Simulation summary

* Cs₃K₃P₂ (R3̄m, no. 166): HSE06 unit-cell volume (hexagonal axes) 1206 Å³, number of formula units Z 3